Formula & Space group & System & Theory & Remark & Result \\
\hline
RbBrO3 & R3m & - & r²SCAN shifted to the HSE06 gap & - & optical absorption edge at 1 μm⁻¹ (direct transitions only) 5.41 eV; theoretical absorption edge offset above E_g 0.00 eV; optical absorption edge at 10 μm⁻¹ (direct transitions only) 5.67 eV; direct contribution to the absorption coefficient at 589 nm 0.00 per μm; η_max of an ideal 0.5 μm thick solar cell (direct transitions only) 0.0 % \\
intermetallic VFeZn & I4mm & - & r²SCAN & - & reflectivity (450 nm) 53 %; reflectivity (550 nm) 55 %; reflectivity (633 nm) 55 %; reflectivity (650 nm) 55 % \\
KNpO3 (potassium neptunium oxide) & Pnma & - & r²SCAN+U & - & electric field gradient V_zz at K 0.38 ×10²¹ V/m²; EFG asymmetry parameter η at the K site 0.82; size of the K NMR quadrupolar coupling C_Q 0.547 MHz; K NQR frequency ν_NQR (highest line) 0.303 MHz \\
spinel ZnGa2O4 & Fd-3m & Au atom occupying a Ga lattice site (AuGa), dopant: Au, 12.5% & GGA-PBEsol & doubtful: the moment doesn't fit the electron count, so bands are partly filled on this k-mesh & theoretical widest gap in the density of states around E_F 1.258 eV; theoretical HOMO-LUMO energy gap ΔE_HL 0.000 eV \\
Y2Te3 (yttrium telluride) & P-1 & - & r²SCAN+rVV10 shifted to the HSE06 gap & - & principal refractive index at 589 nm (43° from b) 3.48; refractive index at 589 nm nearly normal to the bc plane 3.54; n(589 nm) at 39° from c 3.60 \\
BaGeTeO6 & P312 & 600 K & r²SCAN & - & median speed of the phonons responsible for heat conduction along the easiest heat-flow direction 2.2 km/s; median τ of heat-carrying phonons along the κ_max direction 4.2 ps \\
Rb2U3O8(TeO3)2 & P-1 & - & r²SCAN & - & average partial charge on rubidium by Bader partitioning 0.90 e; average partial charge on uranium by Bader partitioning 3.05 e; average partial charge on tellurium by Bader partitioning 2.39 e; average partial charge on oxygen by Bader partitioning -1.12 e \\
FrAuNpTe3 & Cmcm & - & r²SCAN+rVV10 & - & CBM effective mass 4.70 m₀ \\
CsNaTiO3 & Cmcm & - & r²SCAN & - & bulk elastic modulus 62 GPa \\
Ca10Pt7Ge3 (calcium platinum germanide) & P63/mcm & - & r²SCAN & - & theoretical band gap in the presence of spin-orbit coupling 0.00 eV \\
grossite (CaAl4O7) & - & Al-site vacancy (VAl), Wyckoff position 8f (0.12, 0.44, 0.74) & r²SCAN with HSE06 band edges & - & double acceptor level (-1/-2) above E_v 1.77 eV; double acceptor level (-1/-2) below E_c 4.05 eV; triple acceptor level (-2/-3) above E_v 3.11 eV; triple acceptor level (-2/-3) below E_c 2.71 eV \\
Si(CN2)2 & P-4n2 & - & rev-vdW-DF2 & - & magnetic moment per atom 0.00 μB per atom \\
BiRh2Te2 & P63/mmc & - & r²SCAN+rVV10 & - & mean Bi Bader volume 21.8 Å³; mean Rh Bader volume 18.3 Å³; mean Te Bader volume 28.1 Å³ \\
cubic NdSe (100)/tetragonal Ba2CaWO6 (110) stack & - & - & r²SCAN+rVV10 & - & shortest interatomic distance across the interface 2.55 Å; interfacial dipole shift 0.28 eV \\
In5AlP4Sb2 & P3m1 & [1-100] axis strained by +1.5%, remaining dimensions unchanged & r²SCAN+D3(BJ)-ATM+SOC & - & theoretical band gap 0.00 eV \\
Tl2SnSe5 (thallium tin selenide) & I4/mcm & - & HSE & - & theoretical band gap 0.92 eV \\
C14H40Si6 & P-1 & - & r²SCAN+rVV10 & - & effective electron mass at 15° to the [1−1−1] direction 0.52 m₀; effective electron mass at 13° to the [11−1] direction 0.77 m₀; effective electron mass at 6° to the [111] direction 0.96 m₀ \\
SrAl2O4 (strontium aluminum oxide) & C2 & - & r²SCAN & - & most intense Raman peak 459 cm-1; area percentage of the strongest Raman peak 39; differential Raman cross section per unit volume of the strongest line 26 ×10⁻⁹ per cm per sr; Raman scattering efficiency integrated over the whole spectrum 66 ×10⁻⁹ per cm per sr; mean ε_∞ 2.75 \\
intermetallic Sc3Nb & I4/mmm & - & r²SCAN & - & mean Sc Bader volume 14.7 Å³; mean Nb Bader volume 44.5 Å³ \\
intermetallic MoFeRhPt & I-4m2 & - & r²SCAN & metallic, and in good metals electrons carry most of the heat & bulk modulus divided by modulus of rigidity 1.98; longitudinal sound velocity v_L 5.64 km/s; sound velocity v_T (shear mode) 3.10 km/s; average sound velocity 3.46 km/s; Debye temperature θ_D 426 K; minimum lattice thermal conductivity κ_min 1.1 W m-1 K-1 \\
Sr2YAlTe5 (strontium yttrium aluminum telluride) & Cmc21 & Al-site vacancy (VAl), defect formation energy minimized over growth conditions & r²SCAN+rVV10 with HSE06 band edges & - & formation energy in the +3 charge state with the Fermi level at the valence band maximum 1.35 eV; formation energy in the +2 charge state with the Fermi level at the valence band maximum 0.79 eV; formation energy in the +1 charge state with the Fermi level at the valence band maximum 0.91 eV; formation energy in the 0 charge state with the Fermi level at the valence band maximum 1.80 eV; formation energy in the -1 charge state with the Fermi level at the valence band maximum 1.95 eV; formation energy in the -2 charge state with the Fermi level at the valence band maximum 3.08 eV \\
TiVNi2Si4 (titanium vanadium nickel silicide) & P4/mmm & P4/mmm ordering, 33% unlike pairs & r²SCAN & - & V/N 12.2 Å3/atom \\
α-BaCu2Se2 & - & As atom occupying a Se lattice site (AsSe), Wyckoff 4c, x = 0.48, y = 0.25, z = 0.83, in the chemical potential limit that most favors the defect & r²SCAN with HSE06 band edges & further charges may be stable & defect formation energy with E_F halfway between the VBM and CBM 0.66 eV \\
K3NpO4(OH)2 & Pccn & - & r²SCAN & - & electric field gradient V_zz at Np -65.3 ×10²¹ V/m²; EFG asymmetry parameter η at the Np site 0.16; electric field gradient V_zz at H 3.98 ×10²¹ V/m²; EFG asymmetry parameter η at the H site 0.00; size of the H NMR quadrupolar coupling C_Q 0.275 MHz; H NQR frequency ν_NQR (highest line) 0.206 MHz \\
Cs2TaSI5 & I4mm & - & r²SCAN+rVV10 & - & V/N 40.4 Å3/atom \\
Cd2MnTe3 (cadmium manganese telluride) & I-4m2 & - & r²SCAN & - & largest atomic magnetic moment 4.38 Bohr magnetons; volume magnetization μ_0M 0.00 T; min(E_non-FM) − E_FM -47 meV per magnetic atom \\
As4S4 & C2/c & - & r²SCAN+rVV10 & - & mean force-constant self-term for As 168 N/m; mean force-constant self-term for S 143 N/m \\
α-LiAlO2 & R-3m & - & r²SCAN & - & magnetic moment per atom 0.00 μB per atom \\
intermetallic MgNi2Ga5 & Immm & - & r²SCAN & - & resistivity × MFP, worst axis 13.9 ×10⁻¹⁶ Ω m² \\
intermetallic AgCu5 & P4/mmm & under uniaxial strain of -1.5% in the [110] direction & WC & - & density of states within about 0.2 eV of the Fermi energy 0.291 states/eV per atom \\
ordered Zr0.5Ti0.5O2 & Pmma & 2/2 SL & PBEsol+U & - & V/N 13.0 Å3/atom \\
Sc6As3SeS2 & C2/m & - & r²SCAN & - & C44 87.4 GPa; C55 54.8 GPa; C66 52.2 GPa; C15 16.9 GPa; C25 -8.1 GPa; C35 -6.0 GPa \\